Simulation summary

LDA predicts that tetragonal HfTiRhAu3 in P4mm (1 + 1 superlattice) has a density of states within about 0.4 eV of the Fermi level of 0.618 states/eV per atom.
PBEsol predicts that the Ca_{Mg} defect in monoclinic SrMgCu2Ga2 in C2/m (1 in 4) has a density of states within about 0.4 eV of the Fermi level of 0.446 states/eV per atom.